* BaAs8 (space group P-1, No. 2): r²SCAN V/N 27 A^3/atom